Computed values

[DFT-r2SCAN] Ta2N (P-31m), dilute Si solute (remark: it replaces N): enthalpy of solution at saturation = 3.89 eV, volume change ΔV = 13.8 Å³ per solute atom
[DFT-r2SCAN] ZrCuSiAs (P4/nmm), dilute P solute (remark: it replaces As): enthalpy of solution at saturation = 0.28 eV, volume change ΔV = -3.7 Å³ per solute atom
[DFT-r2SCAN] cubic Cu7Ag (Fm-3m, #225), dilute Sn impurity (remark: it replaces Ag): enthalpy of solution at saturation = 0.06 eV, volume change ΔV = 4.1 Å³ per solute atom
[DFT-r2SCAN] TiW3 (Fm-3m), dilute Cu solute (remark: it replaces W): enthalpy of solution at saturation = 0.98 eV, volume change ΔV = -2.4 Å³ per solute atom